1. Cl2 H1 Na3 (space group P-3m1): DFT (PBEsol) unit cell volume 117.6 Å³, number of formula units Z 1
2. Au1 Ba6 Pt2 Rh1 (space group R3): DFT (r2SCAN) cell volume V (hexagonal axes) 1181 Å³, number of formula units Z 3
3. Ag1 In1 Te4 Zn2 (space group Pm): r²SCAN+rVV10 unit cell volume 246.2 Å³, number of formula units Z 1
4. C1 N2 Ta3 (space group P-62m): DFT (r2SCAN) volume of the conventional unit cell (6 atoms) 65.84 Å³
5. NaPS3 (space group Immm): PET-OMAD-S (machine-learned potential) unit cell volume 467.1 Å³, number of atoms in the cell 20
6. Pt1 S4 Se2 Ta2 (space group C2/m): rVV10 unit cell volume 377.6 Å³, number of atoms in the cell 18, volume per atom 20.98 Å³
7. Cd1 Ga4 O8 Zn1 (space group F-43m): SevenNet-l3i5 (machine-learned potential) cell volume 639.0 Å³, number of formula units Z 4
8. Ti3Ni3Si2B (space group P-62m): DFT (r2SCAN) cell volume 108.9 Å³, number of formula units Z 1
9. Co3 Ge2 Hf3 Si1 (space group P21/m): DFT (PBE) unit cell volume 269.3 Å³, number of atoms in the cell 18
10. Cl1 O3 Pb1 V1 (space group Pnma): rev-vdW-DF2 unit cell volume (Z = 4) 382.8 Å³
11. As1 Sc1 Se3 (space group P21/m): PET-OMAD-S+D3(BJ) (machine-learned potential) unit cell volume (Z = 2) 222.6 Å³, volume per atom 22.26 Å³
12. Ag2InGaSeTe3 (space group P1): PET-OMAD-S (machine-learned potential) conventional cell volume 240.1 Å³, number of atoms in the cell 8
13. Cu2 Ni1 Sc1 (space group R-3m): DFT (r2SCAN) conventional cell volume (hexagonal axes, Z = 9) 492.5 Å³
14. BaPbO2 (space group P4/mmm): DFT-LDA cell volume V (Z = 1) 73.34 Å³, volume per atom 18.34 Å³
15. Ge1 S4 Si1 (space group C2): hybrid DFT (HSE06) cell volume V 1126 Å³, number of atoms in the cell 48, volume per atom 23.45 Å³
16. In1 Sr1 (space group Pm-3m): MACE-MPA-0 (machine-learned potential) unit cell volume 68.41 Å³, number of atoms in the cell 2
17. As1 La2 Sb1 (space group P63/mmc): MACE-MPA-0 (machine-learned potential) unit-cell volume 263.6 Å³, number of formula units Z 2
18. NbWCo4 (space group F-43m): MACE-MPA-0 (machine-learned potential) unit cell volume (Z = 4) 296.8 Å³, volume per atom 12.37 Å³
19. Cr1 Ta4 (space group R-3m): DFT (r2SCAN) cell volume (hexagonal axes) 251.1 Å³, number of formula units Z 3, volume per atom 16.74 Å³
20. Ca3PBrCl2 (space group P4/mmm): vdW-DF2 unit cell volume (7 atoms) 199.5 Å³
21. Mg3Pd4Ga2 (space group P-3m1): HSE12 unit cell volume 139.8 Å³, number of atoms in the cell 9
22. O4 Pm2 Se1 Si1 (space group Pbcm): DFT (r2SCAN) cell volume (32 atoms) 482.9 Å³, volume per atom 15.09 Å³
23. Li1 Mg1 Rh8 Y2 (space group P-4m2): DFT (r2SCAN) cell volume V (Z = 1) 199.4 Å³
24. BaTi8O16 (space group C2/c): r²SCAN+U conventional cell volume 1226 Å³, number of atoms in the cell 100